Computed values

CrAlO₂Cl₂ (space group Pmm2, no. 25) / r2SCAN+U+rVV10 / electron mass within layers: 2.5 m_e / electron density of states mass: 5.2 m_e / effective density of conduction states at 300 K: 3e+20 per cm³ / distance to the next conduction band of its spin: 0.00 eV / hole mass: 1.4 m_e / hole mass within layers: 0.94 m_e